Calculated properties

crystal, symmetry, method, result
monoclinic Cd4Hg4Se2TeS5, Cm, SevenNet-0+D3(BJ) (machine-learned potential), conventional cell volume 880.1 Å³; number of atoms in the cell 32
tetragonal Pd4AgGaP, P4/mmm, PET-OMat-S (machine-learned potential), unit-cell volume (7 atoms) 108.7 Å³; volume per atom 15.53 Å³
tetragonal La4Co3RhGe4, P-42m, r2SCAN, cell volume (12 atoms) 256.0 Å³
monoclinic Ti4Sn2O9, C2, r2SCAN, unit cell volume (Z = 2) 429.3 Å³
tetragonal La2SnO, P4/nmm, r²SCAN+D3(BJ), volume of the unit cell (Z = 2) 210.3 Å³; volume per atom 26.28 Å³
rhombohedral ZnZr2N, R-3m, r2SCAN, "volume of the unit cell (hexagonal axes, Z = 3) 192.9 Å³"
β-silver cadmium iodide, I-42m, HSE06, unit cell volume (Z = 2) 559.5 Å³
trigonal InAl2P3, P3m1, r2SCAN, cell volume V 132.8 Å³; number of formula units Z 1
Gd2W2O7, I41/a, r²SCAN+U, volume of the unit cell (44 atoms) 562.3 Å³
trigonal NaIrTe2, P-3m1, MS2, unit-cell volume 98.86 Å³; number of atoms in the cell 4
trigonal RuMo, P-3m1, optB88-vdW, unit cell volume 60.29 Å³; number of formula units Z 2
rutile titanium dioxide, -, PET-OMAD-S (machine-learned potential), cell volume V 61.90 Å³; number of formula units Z 2; volume per atom 10.32 Å³
cubic Mg2Cu, Fm-3m, vdW-DF2, volume of the conventional unit cell (12 atoms) 257.9 Å³
tetragonal HfRh2Cu, P4/mmm, r2SCAN, cell volume (Z = 1) 58.32 Å³
AlB2-type chromium diboride, -, revPBE+D3, unit cell volume (3 atoms) 22.14 Å³
tetragonal LaNi2Sn2, I4/mmm, LDA, unit-cell volume (Z = 2) 197.3 Å³
orthorhombic SrNiAl4, Pmma, r2SCAN, cell volume 228.1 Å³; number of atoms in the cell 12; volume per atom 19.01 Å³
tetragonal Ta2NbW2Mo, I4mm, N12, conventional cell volume 395.9 Å³; number of formula units Z 4
orthorhombic TbPdGa2, Cmcm, r2SCAN, volume of the conventional unit cell 293.6 Å³; number of formula units Z 4
monoclinic Ni2CuAl, P2/m, PBEsol, cell volume V (4 atoms) 45.23 Å³; volume per atom 11.31 Å³
TaNb2CdP2S2, P-6m2, r2SCAN, unit cell volume (Z = 1) 146.3 Å³
orthorhombic MgCoO2, Pmmm, PET-OMat-S (machine-learned potential), volume of the conventional unit cell (Z = 1) 39.03 Å³
rhombohedral Pd3Se2, R32, PET-OMat-S (machine-learned potential), "unit cell volume (hexagonal axes, 15 atoms) 290.5 Å³"
TiNi2Zn, P4/mmm, BEEF-vdW, unit-cell volume (4 atoms) 52.35 Å³
LiMg2AlF8, Cmm2, r2SCAN, unit cell volume 492.0 Å³; number of atoms in the cell 48
cubic Zn4P6N12S, I-43m, r2SCAN, unit cell volume 546.5 Å³; number of formula units Z 2
monoclinic SiGe, Cm, Tersoff (force field), unit cell volume 358.9 Å³; number of formula units Z 8; volume per atom 22.43 Å³
monoclinic sodium tetrasilicate, C2, r²SCAN+rVV10, unit cell volume (30 atoms) 415.2 Å³
tetragonal CaIn2Si2, P4mm, PBEsol, volume of the conventional unit cell (5 atoms) 135.3 Å³; volume per atom 27.06 Å³
tetragonal K2BaTa2O7, I4/mmm, HSE06, volume of the conventional unit cell (Z = 2) 353.7 Å³; volume per atom 14.74 Å³
tetragonal Cr2Ga, I4/mmm, PBEsol, conventional cell volume (Z = 2) 72.51 Å³
orthorhombic ZnSiSbP, I212121, PBEsol, cell volume 362.4 Å³; number of formula units Z 4